Calculated properties

Within r2SCAN+U, the (100) face of monoclinic SrFe3O(PO4)3 in P2_1/m, no. 11 (O termination above 2 O) is found to have a theoretical surface bandgap E_g of 1.71 eV.